{"formula": "TlBH4", "sg": "P63mc", "xc": "DFT-HSE06", "theoretical smallest direct gap [eV]": 4.31}
{"formula": "Ca2Cu3O2Cl4", "sg": "I4/mmm", "xc": "r²SCAN+rVV10", "highest magnetic moment on any atom [μ_B]": 0.50, "spontaneous magnetization [T]": 0.00, "energy advantage of parallel spin alignment over the best alternative arrangement [meV per magnetic atom]": -83}
{"formula": "LiNbO3-type NiO3Ti", "xc": "r²SCAN+U", "theoretical smallest direct gap [eV]": 3.11}
{"formula": "cubic Ba2FeO6Zr", "sg": "Fm-3m", "xc": "r²SCAN+U", "volumetric mass density [g cm⁻³]": 6.34, "formation energy with respect to competing phases [meV/atom]": 48, "density of states at the Fermi level [per eV per atom]": 0.14}
{"formula": "cubic F6Hg2MoW", "sg": "Fm-3m", "xc": "DFT-PBE", "V/N [Å^3/atom]": 15.5}
{"formula": "tetragonal AgAlTe2", "sg": "I-42d", "xc": "DFT-HSE06", "theoretical band gap [eV]": 2.12, "expt.": "band gap 2.27 eV"}
{"formula": "WCo", "sg": "P4/mmm", "xc": "DFT-r2SCAN", "highest magnetic moment on any atom [μ_B]": 1.42, "spontaneous magnetization [T]": 0.00, "magnitude of the spin polarisation of the Fermi-level density of states [%]": 0.0, "energy advantage of parallel spin alignment over the best alternative arrangement [meV per magnetic atom]": -141}
{"formula": "monoclinic FeHO4V", "sg": "Cc", "xc": "r²SCAN+U", "E_form [eV/atom]": -1.87}